Computed values

Rh$_{2}$PdSn$_{4}$ [R$\bar{3}$m] | DFT-r2SCAN | energy of formation: -0.42 eV/atom
Ca$_{8}$Cr$_{3}$RhV$_{4}$O$_{24}$ [P$\bar{1}$] | r²SCAN+U (remark: the magnetic order is undecided) | net moment: 0.07 μB/atom
Ag$_{2}$GaAl$_{2}$ [R$\bar{3}$m] | DFT-r2SCAN | interband ε2 (3 eV): 11 | interband ε2 (5 eV): 2.4
TlPrMo$_{2}$O$_{8}$ [P4/nnc] | DFT-r2SCAN | mean on site force constant (Tl): 21 N/m | mean on site force constant (Pr): 190 N/m | mean on site force constant (Mo): 942 N/m | mean on site force constant (O): 244 N/m